Simulation summary

compound, symmetry, system, theory, remark, result
Tl2NpGeSe4, P2/m, -, r2SCAN+rVV10, -, volume per atom 27.9 Å³/atom
InSb2Te, P4/mmm, -, r2SCAN+rVV10, -, electric field gradient V_zz at In -7.11 ×10²¹ V/m²; EFG asymmetry parameter η at the In site 0.00; abs(C_Q) for In 133 MHz; highest In NQR frequency 22.1 MHz; electric field gradient V_zz at Te 20.6 ×10²¹ V/m²; EFG asymmetry parameter η at the Te site 0.00
Hf2AgZn16, R3m, -, r2SCAN meta-GGA, -, avg. Im ε_inter for λ from 800 to 2500 nm 41
O3-type NaCrS2, R-3m, -, r2SCAN meta-GGA, -, average vibrational frequency of the sodium atoms 170 cm⁻¹; average vibrational frequency of the chromium atoms 231 cm⁻¹; average vibrational frequency of the sulfur atoms 253 cm⁻¹
CuZnAs2O7, P21/c, -, r2SCAN meta-GGA, -, electron density-of-states effective mass 12 m0; N_C (300 K) 1.1e+21 cm⁻³; spacing of the two lowest conduction bands in the spin channel of the CBM 0.00 eV; m_h 36 m0; hole DOS mass m_dh 12 m0; effective density of states in the valence band at 300 K 1.1e+21 cm⁻³
Ag2IrCl8, C2/m, -, r2SCAN+rVV10, -, energy above the convex hull 87 meV atom⁻¹; atomisation energy per atom 2.76 eV atom⁻¹; mass per unit volume 4.00 g/cm³; ΔH_f (incl. SOC) -0.550 eV atom⁻¹
KAu2P, I-42d, (001)-plane biaxial strain: -1.5%, TPSS, -, reciprocal of the direction-averaged inverse hole effective mass 0.183 m0
Ca2AgSbSe4, P2/m, -, r2SCAN+rVV10, -, calculated electronic band gap 0.92 eV
C30H28Cl2N4O2Pt, P-1, -, r2SCAN+rVV10, -, d_NN(H–C) 1.08 Å; d_NN(N–C) 1.29 Å; d_NN(C–O) 1.35 Å; C–C nearest-neighbor distance 1.39 Å; d_NN(N–Pt) 2.00 Å; d_NN(Pt–Cl) 2.31 Å
MnCoGe, P-62m, -, r2SCAN meta-GGA, -, ⟨q_Bader⟩(Mn) 0.66 e; ⟨q_Bader⟩(Co) -0.45 e; ⟨q_Bader⟩(Ge) -0.20 e
wurtzite beryllia, P63mc, "gallium–vacancy pair moving on the beryllium sublattice, singly negative", r2SCAN meta-GGA, -, E_m in the (0 0 1) plane 1.81 eV; energy of the highest-lying transition state in which the impurity atom moves 0.69 eV; migration barrier ΔE_m in all three dimensions (upper limit) 1.93 eV
Ba2Y3Si2O8F5, Pba2, electrons, HSE06 + SOC, -, "Seebeck coefficient (1e+18 cm⁻³ doping, 600 K) -505 uV/K; Seebeck coefficient (1e+19 cm⁻³ doping, 600 K) -309 uV/K; Seebeck coefficient (1e+20 cm⁻³ doping, 600 K) -132 uV/K"
cotunnite (lead dichloride), Pnma, negative charge carriers (e⁻), r2SCAN + SOC, -, peak relaxation-time-normalized power factor at 300 K 11 ×10¹⁰ W/(m K² s); peak relaxation-time-normalized power factor at 600 K 24 ×10¹⁰ W/(m K² s); peak relaxation-time-normalized power factor at 900 K 33 ×10¹⁰ W/(m K² s)
BaScCoO6, P312, constrained to the BaScIrO6 lattice, PBEsol+DMFT, -, largest screened d-shell local moment in the paramagnetic phase 2.015 Bohr magnetons; highest instantaneous on-site magnetic moment of the d electrons 2.497 Bohr magnetons
YAgSn2Se4, P2/m, -, r2SCAN+rVV10, has imaginary modes, most negative vibrational frequency of the lattice -12 cm⁻¹; max. phonon frequency 206 cm⁻¹; highest zone-center longitudinal optical phonon frequency 201 cm⁻¹
Mg9In4, I4/m, -, r2SCAN meta-GGA, -, mean Bader basin volume V_Bader of Mg 11.4 Å³; mean Bader basin volume V_Bader of In 47.4 Å³
Ba2MnInSe5, Cmc21, -, HSE06 hybrid DFT, -, calculated band gap in one spin channel 2.01 eV
orthorhombic osmium diboride, Pmmn, -, r2SCAN + SOC, "The undoped crystal's own electrons and holes change the coefficient by 10 μV/K or more up to 10²¹ per cm³ at 300 K, up to 10²¹ at 600 K and up to 10²¹ at 900 K, and the second set's often at heavier doping and lower temperature too. Those values, of which some even have their sign reversed, hang on the overlap, and on giving electrons and holes the same relaxation time. r2SCAN can close a real gap. HSE06 gives these bands no gap", "S_a (undoped, 300 K) -1 uV/K; S_a (undoped, 600 K) -2 uV/K; S_a (undoped, 900 K) -2 uV/K; intrinsic Seebeck coefficient along the b axis at 300 K 2 uV/K; intrinsic Seebeck coefficient along the b axis at 600 K 3 uV/K; intrinsic Seebeck coefficient along the b axis at 900 K 3 uV/K"
LaIr2Al3, Cmcm, -, r2SCAN meta-GGA, -, optical absorption per unit volume of a small spherical particle in water between 400 and 700 nm 22 μm²/μm³; optical absorption per unit volume of a small spherical particle in water between 700 and 1350 nm 5.9 μm²/μm³
Ca2YZn3, P4/mmm, -, r2SCAN meta-GGA, -, CIELAB lightness L* 76; redness (a*) 0.00; b* value -1; CIELAB chroma C* 1
Ca3PdSi3, Cmcm, -, r2SCAN meta-GGA, -, ΔH_f -0.66 eV atom⁻¹
Au3TiTe4, P-43m, -, r2SCAN+rVV10, -, electric field gradient V_zz at Ti 0.00 ×10²¹ V/m²; electric field gradient V_zz at Te -20.5 ×10²¹ V/m²; EFG asymmetry parameter η at the Te site 0.00
LaCePd6, P4/mmm, -, r2SCAN meta-GGA, -, ΔH_f -0.83 eV atom⁻¹
BaNbxTi1−xO3 (x = 0.5), Pm-3m, random substitutional alloy, r2SCAN meta-GGA, -, mean nearest-neighbor Nb–O bond distance 2.03 Å; mean nearest-neighbor Ti–O bond distance 2.02 Å